Simulation summary

| compound | space group | theory | mean surface energy of the equilibrium shape [J/m²] | share of the equilibrium shape on its main form of face [%] | flatness of the equilibrium shape | elongation of the equilibrium shape | sphericity of the equilibrium shape | formation energy of a 5 nm particle [eV per atom] |
|---|---|---|---|---|---|---|---|---|
| Ca2AuC6 | P-3m1 | r²SCAN | 0.78 | 55 | 4.07 | 1 | 0.69 | -0.127 |
| Sc2BiSe | R-3m | GGA-PBEsol | 0.491 | 100 | 1 | 1.03 | 0.81 | -1.085 |
| Ti4Cd2C3 | P-3m1 | r²SCAN | 1.36 | 47 | 1.75 | 1 | 0.82 | -0.587 |
| MgTi3N4 | Pm-3m | r²SCAN | 1.369 | 100 | 1 | 1 | 0.81 | -1.642 |